{"formula": "GaSCl", "sg": "Amm2", "xc": "PET-OMAD-S+D3(BJ) (machine-learned potential)", "remark": "doubtful: it relaxed to a cell whose proportions differ from the given one's by over 8%", "volume of the conventional unit cell [Å³]": 140.2, "number of formula units Z": 2, "volume per atom [Å³]": 23.37}
{"formula": "Pr3SbTe2", "sg": "C2/m", "xc": "r²SCAN+rVV10", "volume of the conventional unit cell [Å³]": 786.7, "number of formula units Z": 4}